Simulation summary

Q: What does r²SCAN with HSE06's shift give for amorphous Sb<sub>52</sub>Ge<sub>14</sub>S<sub>25</sub>Te<sub>9</sub> (remark: a learned potential made the glass)?
A: The refractive index at 1550 nm is 4.782.

Task: estimate the r²SCAN with HSE06's shift result for amorphous Sb<sub>36</sub>Ge<sub>24</sub>Te<sub>26</sub>S<sub>14</sub> (remark: a learned potential made the glass).
Answer: refractive index at 1550 nm 4.892

Q: What does r²SCAN with HSE06's shift give for amorphous Ge23Te41S36 (remark: a learned potential made the glass)?
A: The refractive index at 1550 nm is 3.224.

Task: estimate the r²SCAN with HSE06's shift result for amorphous Si<sub>37</sub>Ge<sub>29</sub>Te<sub>34</sub> (remark: a learned potential made the glass).
Answer: refractive index at 1550 nm 4.175

Q: What does r²SCAN with HSE06's shift give for amorphous Sb<sub>45</sub>Si<sub>15</sub>Te<sub>40</sub> (remark: a learned potential made the glass)?
A: The refractive index at 1550 nm is 4.868.